Computed values

At the r²SCAN level, Fe5Si2B (I4/mcm) shows a cell volume (32 atoms) of 335.7 Å³ and a volume per atom of 10.49 Å³.

At the SevenNet-l3i5 (machine-learned potential) level, YSc2AlN4 (I4/mmm) shows a unit cell volume (16 atoms) of 188.2 Å³ and a volume per atom of 11.77 Å³.

At the HSE06 level, Zr2VN3 (C2/m) shows a volume of the unit cell of 135.0 Å³ and a number of formula units Z of 2.

At the r²SCAN level, perovskite-type RbNbO3 (Amm2) shows a unit cell volume of 137.7 Å³ and a number of formula units Z of 2.

According to HISS, magnesium sulphide (MgS) (R3m) has a volume of the conventional unit cell (hexagonal axes) of 405.3 Å³ and a number of atoms in the cell of 18.

According to PBEsol, WC-type niobium mononitride has a volume of the unit cell (2 atoms) of 21.39 Å³ and a volume per atom of 10.70 Å³.

At the PBEsol level, wurtzite indium(III) antimonide shows a unit cell volume of 137.0 Å³, a number of formula units Z of 2 and a volume per atom of 34.24 Å³.

According to PBEsol, Fe3CoNi4 (Pm) has a unit cell volume of 85.26 Å³, a number of atoms in the cell of 8 and a volume per atom of 10.66 Å³.

According to PBE, CaFeOS (Cmc21) has a cell volume of 270.6 Å³ and a number of atoms in the cell of 16.

At the r2SCAN+U level, Cu2MoO5 (Cmce) shows a unit cell volume of 864.0 Å³, a number of atoms in the cell of 64 and a volume per atom of 13.50 Å³.

According to r²SCAN, chromium(II) telluride (CrTe) (I-4m2) (remark: not the ground state) has a unit cell volume (4 atoms) of 109.4 Å³.

According to PBE+U, HfTi3O8 (I-42m) has a cell volume of 253.4 Å³ and a number of formula units Z of 2.

At the r²SCAN level, Sr7Al12MoO24Se2 (Cm) shows a unit cell volume (Z = 2) of 1596 Å³ and a volume per atom of 17.35 Å³.

At the PBEsol level, Pb2HfZrO6 (P4/mmm) shows a volume of the unit cell of 140.8 Å³, a number of formula units Z of 1 and a volume per atom of 14.08 Å³.

According to r²SCAN, Ba3SrTa2O9 (P63/m) has a cell volume V of 495.6 Å³ and a number of atoms in the cell of 30.

At the HSEsol+SOC level, Zn2Pb2Bi3As (C2) shows a unit cell volume of 523.1 Å³ and a number of atoms in the cell of 16.